Compound, Space group, System, Theory, Result
orthorhombic BiInS3, Pnma, valence-band holes, HSE06 with spin–orbit coupling, maximum PF/τ at 300 K 18 ×10¹⁰ W/(m K² s); maximum PF/τ at 600 K 36 ×10¹⁰ W/(m K² s); maximum PF/τ at 900 K 46 ×10¹⁰ W/(m K² s)
monoclinic Ag2S3, C2/c, -, hybrid DFT (HSE06), "computed smallest direct band-gap energy Eg,dir 2.44 eV; mass per unit volume 3.97 g/cm^3; formation energy with respect to competing phases 90 meV/atom"
orthorhombic K2GaSb2, Pnma, -, r²SCAN+rVV10, DOS-weighted average of E − E_VBM over occupied Sb 5s states -8.40 eV; Sb 5p electron count per atom (filled states) 3.8; DOS-weighted average of E − E_VBM over occupied Sb 5p states -1.54 eV
rhombohedral Sc2CoNi3, R-3m, -, DFT (r2SCAN), width of the hyperbolic frequency range 0.00 eV; ⟨ε2^inter⟩ (800–2500 nm) 51